Simulation summary

monoclinic CdHgCuTe3 in No. 12; r2SCAN+rVV10; energy relative to competing phases 101 meV per atom; D(E_F) 0.41 per eV per atom